{"formula": "Rh(111)/NaCl(110) interface", "xc": "r2SCAN+rVV10 with HSE06 band edges", "electron barrier height [eV]": 2.76}
{"formula": "cubic TiN(100)/cubic BaTe(100) Schottky contact", "xc": "r2SCAN+rVV10 with HSE06 band edges", "remark": "this method failed a lab check: a barrier's change between two metals on one substrate", "electron barrier height [eV]": 0.413, "hole barrier height [eV]": 1.63}
{"formula": "TiCr₂ on a c-BN(001) substrate", "xc": "r2SCAN with HSE06 band edges", "remark": "this method failed its lab check", "electron barrier height [eV]": 2.94, "hole barrier height [eV]": 2.85}
{"formula": "body-centered cubic Ta(100)/monoclinic HfO₂(111̄) Schottky contact", "xc": "r2SCAN+rVV10 with HSE06 band edges", "remark": "this method failed a lab check: a barrier's change between two metals on one substrate", "electron barrier height [eV]": 1.35, "hole barrier height [eV]": 4.32}
{"formula": "ML ZrS₂/NbSe₂ interface", "xc": "r2SCAN+rVV10 with HSE06 band edges", "remark": "this method failed a lab check: a barrier's change between two contacts, against spectra", "electron barrier height [eV]": 0.680, "hole barrier height [eV]": 1.31}
{"formula": "tetragonal MnIr(112)/monoclinic Lu₂WO₆(001) Schottky contact", "xc": "r2SCAN+rVV10 with HSE06 band edges", "remark": "this method failed a lab check: a barrier's change between two metals on one substrate", "electron barrier height [eV]": 1.97, "hole barrier height [eV]": 2.77}
{"formula": "rock-salt ThGe(100)/C-type Lu₂Si₂O₇(010) Schottky contact", "xc": "r2SCAN+rVV10 with HSE06 band edges", "remark": "this method failed a lab check: a barrier's change between two metals on one substrate", "electron barrier height [eV]": 1.99, "hole barrier height [eV]": 4.73}
{"formula": "YAs on a 3C-SiC(100) substrate", "xc": "r2SCAN with HSE06 band edges", "remark": "this method failed its lab check", "electron barrier height [eV]": 0.99, "hole barrier height [eV]": 1.24}
{"formula": "PtAl₂ on a CdS(101̄0) substrate", "xc": "r2SCAN with HSE06 band edges", "remark": "this method failed its lab check", "electron barrier height [eV]": 0.03, "hole barrier height [eV]": 2.13}
{"formula": "PtSi on an InAs(100) substrate", "xc": "r2SCAN with HSE06 band edges", "remark": "this method failed a lab check: a barrier's change between two contacts on one III–V crystal; this method failed a lab check: a barrier's change between two nitrides or other such compounds on Si or Ge", "electron barrier height [eV]": -0.379, "hole barrier height [eV]": 0.629}
{"formula": "Hf2Ga on AlN(10-10)", "xc": "r2SCAN with HSE06 band edges", "remark": "this method failed its lab check", "electron barrier height [eV]": 2.54, "hole barrier height [eV]": 3.07}
{"formula": "amorphous Si0.7Ba0.3O1.7 on GaN", "xc": "r2SCAN with hybrid band edges", "remark": "a learned potential made the glass; this method failed a lab check: barrier for electrons", "conduction band offset (CBO, Si₀.₇Ba₀.₃O₁.₇ relative to GaN) [eV]": 2.88}
{"formula": "amorphous LaScO3 on GaN", "xc": "r2SCAN with hybrid band edges", "remark": "a learned potential made the glass; this method failed a lab check: barrier for electrons", "conduction band offset (CBO, LaScO₃ relative to GaN) [eV]": 1.68}
{"formula": "NiGa on a GaN(0001) substrate", "xc": "r2SCAN with HSE06 band edges", "remark": "this method failed its lab check", "electron barrier height [eV]": 1.33, "hole barrier height [eV]": 1.82}
{"formula": "a-Mg₀.₆Ba₀.₄O/Si interface", "xc": "r2SCAN with hybrid band edges", "remark": "a learned potential made the glass; this method failed its lab check", "conduction band offset (CBO, Mg0.6Ba0.4O relative to Si) [eV]": 1.052, "valence band offset (VBO, hole barrier) [eV]": 2.729}
{"formula": "monoclinic HfTe₃(101)/cubic InAs(110) Schottky contact, coincidence cell 2", "xc": "r2SCAN+rVV10 with HSE06 band edges", "remark": "this method failed a lab check: a barrier's change between two metals on one substrate", "electron barrier height [eV]": -0.0430, "hole barrier height [eV]": 0.334}
{"formula": "body-centered cubic Nb(110)/cubic RbBr(100) Schottky contact", "xc": "r2SCAN+rVV10 with HSE06 band edges", "remark": "this method failed a lab check: a barrier's change between two metals on one substrate", "electron barrier height [eV]": 0.73, "hole barrier height [eV]": 4.63}
{"formula": "P-6m2 TaN(11-20) on I-42d CuGaSe2(103)", "xc": "r2SCAN+rVV10 with HSE06 band edges", "remark": "this method failed a lab check: a barrier's change between two metals on one substrate", "electron barrier height [eV]": 0.922, "hole barrier height [eV]": 0.442}
{"formula": "ML antimonene/Os(0001) interface", "xc": "r2SCAN+rVV10 with HSE06 band edges", "remark": "this method failed a lab check: a barrier's change between two contacts, against spectra", "electron barrier height [eV]": 0.909, "hole barrier height [eV]": 0.560}
{"formula": "tetragonal Ta₅Ge₃(211)/tetragonal BaWO₄(101) Schottky contact", "xc": "r2SCAN+rVV10 with HSE06 band edges", "remark": "this method failed a lab check: a barrier's change between two metals on one substrate", "electron barrier height [eV]": 0.750, "hole barrier height [eV]": 5.47}
{"formula": "Ta₂Si on a Si(100) substrate, with interfacial In", "xc": "r2SCAN with HSE06 band edges", "remark": "this method failed its lab check", "electron barrier height [eV]": 0.43, "hole barrier height [eV]": 0.69}
{"formula": "Cu3Au-type NbIr₃(100)/cubic ZnTe(100) Schottky contact", "xc": "r2SCAN+rVV10 with HSE06 band edges", "remark": "this method failed a lab check: a barrier's change between two metals on one substrate", "electron barrier height [eV]": 1.72, "hole barrier height [eV]": 0.309}
{"formula": "P-3m1 Sc2C(01-11) on R3m Ga3PO7(11-20)", "xc": "r2SCAN+rVV10 with HSE06 band edges", "remark": "this method failed a lab check: a barrier's change between two metals on one substrate", "electron barrier height [eV]": 0.306, "hole barrier height [eV]": 5.16}
{"formula": "hexagonal Hf(101̄0)/HfO₂(001) (Pbca) Schottky contact", "xc": "r2SCAN+rVV10 with HSE06 band edges", "remark": "this method failed a lab check: a barrier's change between two metals on one substrate", "electron barrier height [eV]": 1.35, "hole barrier height [eV]": 4.66, "measured": "Hf on HfO2: Schottky barrier for electrons = 2.15 eV (passive film grown on the metal, in electrolyte, internal photoemission)"}